Simulation summary

| Compound | Symmetry | System | Functional | Result |
|---|---|---|---|---|
| Dy2RhGa3 | Cm | - | r²SCAN with the coupling to phonons | electronic heat capacity coefficient calculated with r2SCAN, after any correction for spin-orbit interaction 12.40 mJ/(mol K²) |
| PbSb2Te4(0001) | R-3m | terminated by Te over Sb | r²SCAN+rVV10 | calculated Eg(surface) 0.48 eV |
| KGd(CO3)2 | C2/c | - | r2SCAN | absolute value of eQV_zz/h at the gadolinium nucleus 216 MHz; max. NQR freq. (Gd) 125 MHz; carbon electric field gradient (Vzz) 2.91 ×10²¹ V/m²; EFG asymmetry (C) 0.24 |
| Zr6AuBi | I4/mmm | - | r2SCAN | DOS(EF) 1.09 per eV per atom |